First-principles data

r2SCANh run on CaLaMgSbO₆ [Pc] finished: conventional cell volume = 244.4 Å³, number of atoms in the cell = 20
HSE06+D3 run on SbAsSe₃ [P2₁/c] finished: unit cell volume (20 atoms) = 499.8 Å³, volume per atom = 24.99 Å³
rVV10 run on WTe2 [P-6m2] finished: volume of the unit cell = 323.8 Å³, number of formula units Z = 4
r2SCAN+rVV10 run on molybdenum gold phosphide MoAu₅P₄ [Cmc2₁] finished: volume of the unit cell = 680.0 Å³, number of formula units Z = 4
r2SCAN+rVV10 run on calcium carbide Ca₂C₃ [Pa3̄] finished: volume of the unit cell = 328.2 Å³, number of formula units Z = 4, volume per atom = 16.41 Å³
DFT-PBEsol run on CdZnGe2Sb4 [I-4] finished: unit cell volume = 472.1 Å³, number of atoms in the cell = 16
DFT-PBE run on ordered Sn₀.₅Si₀.₅O₂ [I4̄] finished: unit cell volume (12 atoms) = 222.2 Å³
r2SCAN+rVV10 run on rubidium erbium yttrium sulfide Rb₃ErY₂S₆ [C2/m] finished: volume of the conventional unit cell = 642.0 Å³, number of atoms in the cell = 24
DFT-r2SCAN run on SrNi₂Ga₅ intermetallic [Immm] finished: unit cell volume (Z = 2) = 274.4 Å³, volume per atom = 17.15 Å³
Stillinger-Weber (force field) run on Cd₃HgSeS₂Te [Cm] finished: unit cell volume = 442.5 Å³, number of formula units Z = 2
r2SCAN+rVV10 run on Sc₂BeB₂C [Pmm2] finished: unit-cell volume (6 atoms) = 60.96 Å³, volume per atom = 10.16 Å³
PET-OMat-S (machine-learned potential) run on TaPt₂Cu intermetallic [P4/mmm] finished: volume of the unit cell (Z = 1) = 60.71 Å³
DFT (LDA) run on beta-MoNi₄ finished: volume of the conventional unit cell (Z = 2) = 109.4 Å³
r2SCAN+D4 run on SBr2 [P31] finished: cell volume = 290.5 Å³, number of atoms in the cell = 9
DFT-PBEsol run on wurtzite cadmium(II) selenide finished: volume of the unit cell (4 atoms) = 112.1 Å³, volume per atom = 28.02 Å³
DFT-r2SCAN run on magnesium titanium nitride MgTiN₂ [R3̄m] finished: volume of the conventional unit cell (hexagonal axes, 12 atoms) = 117.2 Å³